Computed values

- Ba4AgAu3 [Pmm2]: DFT-r2SCAN spectral reflectance R(λ) at 450 nm 36 %, spectral reflectance R(λ) at 550 nm 41 %, spectral reflectance R(λ) at 633 nm 51 %, spectral reflectance R(λ) at 650 nm 54 %
- FrZnSbTe₃ [Cmcm]: r2SCAN+rVV10 spectral reflectance R(λ) at 450 nm 39 %, spectral reflectance R(λ) at 550 nm 45 %, spectral reflectance R(λ) at 633 nm 41 %, spectral reflectance R(λ) at 650 nm 41 %
- Ta₂NbRh [Ama2]: DFT-r2SCAN spectral reflectance R(λ) at 450 nm 68 %, spectral reflectance R(λ) at 550 nm 65 %, spectral reflectance R(λ) at 633 nm 65 %, spectral reflectance R(λ) at 650 nm 66 %
- Y3Ni2Sn3 [Cmcm]: DFT-r2SCAN spectral reflectance R(λ) at 450 nm 45 %, spectral reflectance R(λ) at 550 nm 45 %, spectral reflectance R(λ) at 633 nm 47 %, spectral reflectance R(λ) at 650 nm 46 %
- Sc₆Ni₅Cu [Cmmm]: DFT-r2SCAN spectral reflectance R(λ) at 450 nm 37 %, spectral reflectance R(λ) at 550 nm 33 %, spectral reflectance R(λ) at 633 nm 39 %, spectral reflectance R(λ) at 650 nm 41 %
- Nb2Fe3Ga [P63/mmc]: DFT-r2SCAN spectral reflectance R(λ) at 450 nm 56 %, spectral reflectance R(λ) at 550 nm 56 %, spectral reflectance R(λ) at 633 nm 58 %, spectral reflectance R(λ) at 650 nm 58 %
- Sc₆GaSe₃S₂ [C2/m]: DFT-r2SCAN spectral reflectance R(λ) at 450 nm 29 %, spectral reflectance R(λ) at 550 nm 39 %, spectral reflectance R(λ) at 633 nm 44 %, spectral reflectance R(λ) at 650 nm 45 %
- V₃W [Immm]: DFT-r2SCAN spectral reflectance R(λ) at 450 nm 53 %, spectral reflectance R(λ) at 550 nm 55 %, spectral reflectance R(λ) at 633 nm 57 %, spectral reflectance R(λ) at 650 nm 57 %
- Ir2HfGa [P4/mmm]: DFT-r2SCAN spectral reflectance R(λ) at 450 nm 47 %, spectral reflectance R(λ) at 550 nm 44 %, spectral reflectance R(λ) at 633 nm 46 %, spectral reflectance R(λ) at 650 nm 46 %
- Ca₆Mg₂O [Fm-3m]: DFT-r2SCAN spectral reflectance R(λ) at 450 nm 59 %, spectral reflectance R(λ) at 550 nm 63 %, spectral reflectance R(λ) at 633 nm 60 %, spectral reflectance R(λ) at 650 nm 61 %
- Mg₂GaSi [Amm2]: DFT-r2SCAN spectral reflectance R(λ) at 450 nm 63 %, spectral reflectance R(λ) at 550 nm 53 %, spectral reflectance R(λ) at 633 nm 45 %, spectral reflectance R(λ) at 650 nm 44 %
- TlNiAtO₆ [P312]: r2SCAN+U spectral reflectance R(λ) at 450 nm 22 %, spectral reflectance R(λ) at 550 nm 20 %, spectral reflectance R(λ) at 633 nm 20 %, spectral reflectance R(λ) at 650 nm 21 %
- Zr3O2 [R-3c]: DFT-r2SCAN spectral reflectance R(λ) at 450 nm 46 %, spectral reflectance R(λ) at 550 nm 48 %, spectral reflectance R(λ) at 633 nm 53 %, spectral reflectance R(λ) at 650 nm 54 %
- Y₄Ir₇Ga₆ [Im-3m]: DFT-r2SCAN spectral reflectance R(λ) at 450 nm 49 %, spectral reflectance R(λ) at 550 nm 45 %, spectral reflectance R(λ) at 633 nm 43 %, spectral reflectance R(λ) at 650 nm 43 %
- SrRhCu₂ [Pmmn]: DFT-r2SCAN spectral reflectance R(λ) at 450 nm 52 %, spectral reflectance R(λ) at 550 nm 54 %, spectral reflectance R(λ) at 633 nm 51 %, spectral reflectance R(λ) at 650 nm 51 %
- Fe₅Rh₄Ir [P4/mmm]: DFT-r2SCAN spectral reflectance R(λ) at 450 nm 57 %, spectral reflectance R(λ) at 550 nm 53 %, spectral reflectance R(λ) at 633 nm 55 %, spectral reflectance R(λ) at 650 nm 56 %
- LaPdAuSn [P-3m1]: DFT-r2SCAN spectral reflectance R(λ) at 450 nm 43 %, spectral reflectance R(λ) at 550 nm 42 %, spectral reflectance R(λ) at 633 nm 39 %, spectral reflectance R(λ) at 650 nm 38 %
- Hf₄NbPd₃ [P4/mmm]: DFT-r2SCAN spectral reflectance R(λ) at 450 nm 42 %, spectral reflectance R(λ) at 550 nm 56 %, spectral reflectance R(λ) at 633 nm 65 %, spectral reflectance R(λ) at 650 nm 67 %
- AlGeTe₃ [Cmc2₁]: r2SCAN+rVV10 spectral reflectance R(λ) at 450 nm 41 %, spectral reflectance R(λ) at 550 nm 36 %, spectral reflectance R(λ) at 633 nm 30 %, spectral reflectance R(λ) at 650 nm 31 %
- Ca₂PdCu₄As₃ [P-4m2]: DFT-r2SCAN spectral reflectance R(λ) at 450 nm 37 %, spectral reflectance R(λ) at 550 nm 49 %, spectral reflectance R(λ) at 633 nm 47 %, spectral reflectance R(λ) at 650 nm 46 %
- Ti₃Ta₃Sb₂ [R32]: DFT-r2SCAN spectral reflectance R(λ) at 450 nm 52 %, spectral reflectance R(λ) at 550 nm 55 %, spectral reflectance R(λ) at 633 nm 54 %, spectral reflectance R(λ) at 650 nm 54 %
- La₄Ni₅Cu₂ [P2/m]: DFT-r2SCAN spectral reflectance R(λ) at 450 nm 52 %, spectral reflectance R(λ) at 550 nm 53 %, spectral reflectance R(λ) at 633 nm 53 %, spectral reflectance R(λ) at 650 nm 53 %
- La₂Ru₂Ir₃B₄ [Fmmm]: DFT-r2SCAN spectral reflectance R(λ) at 450 nm 48 %, spectral reflectance R(λ) at 550 nm 48 %, spectral reflectance R(λ) at 633 nm 47 %, spectral reflectance R(λ) at 650 nm 46 %
- Mg₂RhAl₆ [P-3m1]: DFT-r2SCAN spectral reflectance R(λ) at 450 nm 62 %, spectral reflectance R(λ) at 550 nm 63 %, spectral reflectance R(λ) at 633 nm 64 %, spectral reflectance R(λ) at 650 nm 65 %
- Rh₂PtB₂ [Cc]: DFT-r2SCAN spectral reflectance R(λ) at 450 nm 42 %, spectral reflectance R(λ) at 550 nm 42 %, spectral reflectance R(λ) at 633 nm 49 %, spectral reflectance R(λ) at 650 nm 51 %
- CaIrBi₂ [P4/nmm]: r2SCAN+rVV10 spectral reflectance R(λ) at 450 nm 45 %, spectral reflectance R(λ) at 550 nm 64 %, spectral reflectance R(λ) at 633 nm 56 %, spectral reflectance R(λ) at 650 nm 54 %
- Zr₂Te₂Se [P-3m1]: r2SCAN+rVV10 spectral reflectance R(λ) at 450 nm 41 %, spectral reflectance R(λ) at 550 nm 41 %, spectral reflectance R(λ) at 633 nm 45 %, spectral reflectance R(λ) at 650 nm 44 %
- LaMgSi [C2/m]: DFT-r2SCAN spectral reflectance R(λ) at 450 nm 51 %, spectral reflectance R(λ) at 550 nm 52 %, spectral reflectance R(λ) at 633 nm 53 %, spectral reflectance R(λ) at 650 nm 53 %
- Y₅Ge₂B₈ [P4/mbm]: DFT-r2SCAN spectral reflectance R(λ) at 450 nm 39 %, spectral reflectance R(λ) at 550 nm 42 %, spectral reflectance R(λ) at 633 nm 43 %, spectral reflectance R(λ) at 650 nm 43 %
- La₄RhPt₃ [Pmm2]: DFT-r2SCAN spectral reflectance R(λ) at 450 nm 48 %, spectral reflectance R(λ) at 550 nm 49 %, spectral reflectance R(λ) at 633 nm 48 %, spectral reflectance R(λ) at 650 nm 48 %
- BaRh [R-3m]: r2SCAN+rVV10 spectral reflectance R(λ) at 450 nm 47 %, spectral reflectance R(λ) at 550 nm 42 %, spectral reflectance R(λ) at 633 nm 41 %, spectral reflectance R(λ) at 650 nm 42 %
- RhAuBi₄ [P4/mmm]: r2SCAN+rVV10 spectral reflectance R(λ) at 450 nm 62 %, spectral reflectance R(λ) at 550 nm 57 %, spectral reflectance R(λ) at 633 nm 61 %, spectral reflectance R(λ) at 650 nm 60 %